Calculated properties

Crystal; Space group; Theory; Remark; Result
melt-quenched amorphous Se-Ge-Sb-Te (22 at.% Ge, 22 at.% Sb and 22 at.% Te, balance Se); -; r2SCAN+rVV10; a learned potential made the glass; ρ 5.23 g/cm3
P2O2Te; No. 1; r2SCAN+rVV10; -; "mass density 3.79 g/cm3; ΔE vs. competing phases 63 meV per atom; cohesive energy (E_coh) 4.21 eV atom⁻¹"
KNbS3; No. 38; GGA-PBEsol; -; "mass density 3.296 g/cm3; mean NN distance 2.479 Å; cell length a 4.643 Å; length of lattice vector b 6.905 Å; lattice parameter c 7.174 Å; mean distance between the S site and its first-shell neighbors 2.332 Å"
melt-quenched amorphous AlHfSiON (23.9 at.% Al, 10.5 at.% Hf, 6.1 at.% Si, 40.5 at.% O and 19 at.% N); -; r2SCAN+rVV10; a learned potential made the glass; ρ 5.17 g/cm3